DFT results

r2SCAN run on LiVOsSn in F-43m, no. 216 finished: CBM effective mass = 0.71 mₑ
HSE06 run on CsLiZnTe2 in I-4m2, no. 119 finished: CBM effective mass = 0.21 mₑ